r²SCAN+D4 gives Li3Bi(C6H4O3N)4·4H2O (space group P1) a volume per atom of 9.8 Å3/atom.
DFT-r2SCAN gives orthorhombic NaH2PO4·H2O (space group Pna21, no. 33) a position of the strongest Raman peak of 3563 cm⁻¹, a % of total integrated Raman intensity in the dominant peak of 16, an absolute Raman scattering efficiency of the strongest line of 34 ×10⁻⁹ per cm per sr, a total Raman scattering efficiency S of 210 ×10⁻⁹ per cm per sr and a mean optical dielectric constant of 2.20.
DFT-r2SCAN gives orthorhombic Y2Al2Ge (space group Cmcm, no. 63) a mean interband ε″ (800–2500 nm) of 22.
SCAN gives a (110)-oriented surface of tetragonal AgInSe2 (4.3 Å film) a surface ionization energy of 6.13 eV.
DFT-r2SCAN predicts that orthorhombic CaCo2CP (space group Cmcm, no. 63) has a modulus of elasticity in shear of 95.2 GPa, an elastic modulus (E) of 238 GPa, a ν of 0.25, a mass density of 5.35 g/cc, an inverse volume compressibility of 157 GPa and a universal elastic anisotropy index of 0.25.
r²SCAN+rVV10 gives a-B:H (33 at.% H, 2.005 g/cc) (remark: a learned potential made the glass) an elastic modulus (E) of 213.945 GPa, an average number of nearest neighbors per atom of 6.242, an average bond length of 1.759 Å, a formation energy of 0.113 eV per atom and a hydrostatic pressure P of 13.755 GPa.
r²SCAN+rVV10 predicts that Y2C electride has an interstitial electron count per f.u. of 0.27.
r²SCAN+rVV10 with HSE06 band edges gives a V_Ga center in tetragonal CuGa3As2Te2 (space group P-4m2, no. 115) (site 1d at 0 0 0.5, in the growth that favours it most) (remark: further charges may be stable) a formation energy E_f of the defect with charge -3 for a Fermi level at the top of the valence band of 2.86 eV.
DFT-r2SCAN predicts that cubic Ra2ZnReO6 (space group Fm-3m, no. 225) has an ε_2 at 3 eV excluding the intraband (Drude) term of 1.4 and an ε_2 at 5 eV excluding the intraband (Drude) term of 2.0.
DFT-r2SCAN predicts that tetragonal Na2SrP4O12 (space group P4/nbm, no. 125) has a ΔE_hull of 0.0 meV/atom, a crystal binding energy relative to isolated atoms of 5.29 eV per atom and a mass density of 3.08 g/cc.
r²SCAN+rVV10 with HSE06 band edges predicts that F-43m CdTe(110) on I4/mmm Ba2ZnN2(110), fit 2 has a band offset VBM(CdTe) − VBM(Ba2ZnN2) of -0.139 eV and a band offset CBM(CdTe) − CBM(Ba2ZnN2) of -0.0317 eV.
r²SCAN shifted to the HSE06 gap gives triclinic KSmHP3O10 (space group P-1, no. 2) a static index of refraction (electronic only) of 1.60, an ε_∞ of 2.55, an optical constant n at 589 nm of 1.61, a Δn(λ → ∞) of 0.021, a birefringence (λ = 589 nm) of 0.022 and a reciprocal dispersive power of 77.